DFT results

When LiErO2 in I4/mcm is calculated with r²SCAN (remark: 4f moments left out), the total magnetic moment is 0.00 μB per formula unit.
When Ta2MnFeIr2Al2 in P-4m2 is calculated with MS0 (remark: another spin order may be lower), the total spin moment per formula unit is 0.98 μB.
When LiNH3I in Cmc21 is calculated with r2SCAN+rVV10, the net moment is 0.00 μB/formula unit.
When AlBa3O5 in I4/mcm is calculated with r²SCAN, the total moment μ_tot is 1.00 μB per formula unit.
We ran GGA-PBEsol on Mg2VN3 in Cmc21 and found that its net magnetic moment is 0.00 μB/formula unit.
We ran r²SCAN on Pt2LaB in P4/nmm and found that its magnetic moment is 0.00 μB per formula unit.
We ran LDA on Co3Ni7 in Amm2 and found that its total moment μ_tot is 9.24 μB per formula unit.
We ran r2SCAN+rVV10 on Y3GeC in Pm-3m and found that its net magnetic moment is 0.00 μB/formula unit.